DFT results

compound & symmetry & case & method & adsorption energy of atomic nitrogen at the GGA-RPBE level [eV] \\
\hline
tetragonal LiTb₂Ni₂ & P4/mbm & (110) facet & RPBE & -1.11 \\